{"compound": "HfZrNiP", "space_group": "P21/m", "system": "(001) surface", "method": "learned potential, on a structure that it relaxed and DFT didn't", "E_ads of CO (MLIP energy and geometry, no DFT relaxation) [eV]": -1.90}